Crystal & Space group & System & Functional & Remark & Result \\
\hline
UNi$_{4}$Zn & #216 & In$_\text{Zn}$, 1/4 substitution & MS-PBEl & - & DOS within ~0.4 eV of E$_{F}$ 1.507 states/eV per atom \\
CsCrPuCl$_{6}$ & #5 & - & r2SCAN+U+rVV10 & - & V/N 34 Å^3/atom \\
BaFePdAs$_{2}$ & #156 & - & r2SCAN & - & compression modulus 68 GPa \\
Ba$_{2}$Au$_{3}$Zn$_{4}$Sn & #115 & - & r2SCAN & - & average Bader charge of Ba 1.31 e; average Bader charge of Au -1.01 e; average Bader charge of Zn 0.17 e; average Bader charge of Sn -0.26 e \\
cubic vacancy-ordered double perovskite Rb$_{2}$SnI$_{6}$ & - & p-type conduction & r2SCAN+SOC & The undoped crystal's own electrons and holes change the coefficient by 10 μV/K or more up to 10¹⁹ per cm³ at 300 K, up to 10²⁰ at 600 K and up to 10²⁰ at 900 K, and the second set's often at heavier doping and lower temperature too. Those values, of which some even have their sign reversed, hang on the gap, and on giving electrons and holes the same relaxation time. r2SCAN usually makes a gap too narrow. HSE06 gives these bands a gap of 0.56 eV & thermoelectric power at 600 K and a carrier density of 1e+18 cm⁻³ -74 μV K⁻¹; thermoelectric power at 600 K and a carrier density of 1e+19 cm⁻³ 27 μV K⁻¹; thermoelectric power at 600 K and a carrier density of 1e+20 cm⁻³ 237 μV K⁻¹; thermoelectric power at 600 K and a carrier density of 1e+21 cm⁻³ 111 μV K⁻¹ \\
V$_{2}$FeRh & #51 & - & r2SCAN & - & density of states at the Fermi level 0.83 per eV per atom \\
Mn2WAl & Fm-3m & - & r2SCAN & - & minimum Mn–Al interatomic distance 2.65 Å; minimum Mn–W interatomic distance 2.65 Å \\
CaPb$_{4}$S$_{5}$ & #87 & - & PET-OMat-S (machine-learned potential) & - & compression modulus 53 GPa \\
tetragonal Ti$_{5}$Te$_{4}$(110)/tetragonal CdSnAs$_{2}$(110) stack & - & - & r2SCAN+rVV10 & - & smallest cross-interface atomic separation 2.49 Å; interface dipole -1.27 eV \\
Y$_{6}$NiSi$_{2}$S$_{14}$ & #143 & - & r2SCAN & - & Y c-axis RMS displacement at 298 K 0.095 Å; u$_{rms}$,⊥c(Y, 298 K) 0.084 Å; Ni c-axis RMS displacement at 298 K 0.109 Å; u$_{rms}$,⊥c(Ni, 298 K) 0.087 Å; Si c-axis RMS displacement at 298 K 0.072 Å; u$_{rms}$,⊥c(Si, 298 K) 0.083 Å \\
tetragonal AlInP$_{2}$(001) [zincblende (100)] covered by orthorhombic PdS$_{2}$(001) & - & - & r2SCAN+rVV10 with HSE06 band edges & - & VBO (PdS$_{2}$ − AlInP$_{2}$) -0.200 eV; CBO (PdS$_{2}$ − AlInP$_{2}$) -1.48 eV \\
ZnTeO3 & Pnma & - & r2SCANh, of the electrons alone, at long wavelengths & - & optical birefringence 0.162; refractive index n 2.154 \\
PbAl$_{2}$Se$_{2}$S$_{2}$ & #66 & - & r2SCAN shifted to the HSE06 gap+SOC & - & calculated absorption onset relative to the band gap 0.14 eV; direct absorption onset at α = 10 μm⁻¹ 2.81 eV; coefficient of direct absorption for 589 nm light 0.00 per μm; theoretical maximum power conversion efficiency of a 0.5 μm thick solar cell from direct absorption 11.4 % \\
BaAl2(P2O7)2 & P-1 & holes & HSE06+SOC & - & thermoelectric power at 900 K and a carrier density of 1e+18 cm⁻³ 809 μV K⁻¹; thermoelectric power at 900 K and a carrier density of 1e+19 cm⁻³ 611 μV K⁻¹; thermoelectric power at 900 K and a carrier density of 1e+20 cm⁻³ 412 μV K⁻¹; thermoelectric power at 900 K and a carrier density of 1e+21 cm⁻³ 213 μV K⁻¹ \\
ordered KTe$_{0.5}$Se$_{1.5}$ & #9 & - & LDA & doubtful & electron effective mass 0.87 m_e \\
Ba$_{2}$Bi$_{3}$TaO$_{12}$ & #162 & - & r2SCAN+rVV10 & - & V/N 17 Å^3/atom \\
CoZn$_{2}$ & #63 & - & r2SCAN & - & heat of formation 0.0 eV atom⁻¹ \\
Sc4GeBr6 & Pbam & - & r2SCAN+rVV10 & - & n(Br 4p) per atom summed over filled states 5.4; DOS-weighted average of E − E$_{F}$ over occupied Br 4p states -5.17 eV \\
LiZr$_{4}$C$_{4}$O & #139 & - & r2SCAN & - & net magnetic moment μ 0.0 Bohr magnetons per atom \\
VNi$_{6}$Pt$_{2}$ & #12 & - & r2SCAN & - & G 100 GPa; modulus of elasticity in tension 262 GPa; ν 0.31; mass density 12.3 g/cm3; bulk modulus 226 GPa; universal anisotropic index 0.66 \\
rhombohedral perovskite LaCuO$_{3}$ & - & (0001) biaxial strain, ε = +1% & LAK & - & DOS within ~0.2 eV of E$_{F}$ 0.253 states/eV per atom \\
I4/mmm BaO2(001) on Fddd Sc2S3(001) & - & - & r2SCAN+rVV10 & - & interfacial work of separation 0.618 J m-2; smallest cross-interface atomic separation 2.04 Å; interface dipole -1.75 eV \\
Mg$_{2}$HfPd$_{9}$ & #123 & - & r2SCAN & - & minimum Mg–Pd interatomic distance 2.77 Å; minimum Hf–Pd interatomic distance 2.79 Å; nearest-neighbour Pd–Pd distance 2.79 Å \\
P4/mmm FePt(101) on P63/m AcBr3(10-10) & - & - & r2SCAN+rVV10 & this method failed a lab check: work of separation & interfacial work of separation 0.624 J m-2 \\